Simulation summary

1. C5FeO5 [#15]: HSE06 hybrid DFT (remark: doubtful: it includes the strain energy of another functional's geometry) heat of formation -0.59 eV atom⁻¹